Computed values

wurtzite MgTe by LAK -> unit cell volume 138.8 Å³, number of formula units Z 2, volume per atom 34.71 Å³
LiPbBr3 (space group P21/m, No. 11) by HSE06 -> unit-cell volume (Z = 2) 339.6 Å³, volume per atom 33.96 Å³